DFT results

We ran r2SCAN on NiAgO₂ (nickel silver oxide) [P2/m] and found that its mean distance from Ni to its 4 nearest neighbours is 1.858 Å.